DFT results

crystal  symmetry  functional  result
AlInGa2O6  P-3m1  SevenNet-l3i5 (machine-learned potential)  unit-cell volume 110.0 Å³; number of formula units Z 1
ordered GaTe0.25Se0.75  P3m1  PBE+D3(BJ)  unit-cell volume (16 atoms) 414.7 Å³
La5RuTe4  I4/m  r2SCAN  unit-cell volume 671.2 Å³; number of atoms in the cell 20
Cd2Mg3S3Se2  Imm2  r2SCAN  unit-cell volume (20 atoms) 500.5 Å³
Hf3TiO8  Amm2  PBEsol  unit-cell volume 253.0 Å³; number of formula units Z 2; volume per atom 10.54 Å³
AuSn  I4/mmm  WC  unit-cell volume (Z = 2) 90.52 Å³; volume per atom 22.63 Å³
HfTiVN3  P3m1  SevenNet-l3i5 (machine-learned potential)  unit-cell volume 59.53 Å³; number of formula units Z 1
BaSrTl4Se4  P2/m  rVV10  unit-cell volume 336.2 Å³; number of formula units Z 1
PtAu  P4/mmm  PET-MAD-S 1.6 (machine-learned potential)  unit-cell volume 32.96 Å³; number of atoms in the cell 2; volume per atom 16.48 Å³
Y2GaAlO6  P-6m2  PBE  unit-cell volume 123.8 Å³; number of atoms in the cell 10
OsS2Br12  C2/m  r²SCAN+rVV10  unit-cell volume 931.3 Å³; number of formula units Z 2
NiZrF6  Fm-3m  MACE-MPA-0 (machine-learned potential)  unit-cell volume 530.1 Å³; number of atoms in the cell 32; volume per atom 16.57 Å³
Zr5NbB3C2  C2/m  MACE-MPA-0 (machine-learned potential)  unit-cell volume 325.4 Å³; number of formula units Z 2; volume per atom 14.79 Å³
Cs2MnCl4 (cesium tetrachloromanganate(II))  I4/mmm  r²SCAN+U  unit-cell volume 451.4 Å³; number of formula units Z 2
Y2Cu2MgS5  Cmcm  r²SCAN+rVV10  unit-cell volume (Z = 4) 736.0 Å³; volume per atom 18.40 Å³
Y5As4Te  Immm  PBEsol  unit-cell volume 492.8 Å³; number of atoms in the cell 20